With r2SCAN, we obtain for Sc3MgRh4 [R-3m] a cell volume V (hexagonal axes, Z = 3) of 385.4 Å³.

With r2SCAN, we obtain for AlSnO3 [P-31m] a cell volume V of 138.2 Å³, a number of atoms in the cell of 10 and a volume per atom of 13.82 Å³.

Calculations on Ta2Ru3Al [P4/mmm] with PBEsol yield a cell volume V (6 atoms) of 88.41 Å³.

Calculations on YAlHfN2 [C2/m] with HSE06+D3(BJ) yield a cell volume V of 268.7 Å³ and a number of atoms in the cell of 20.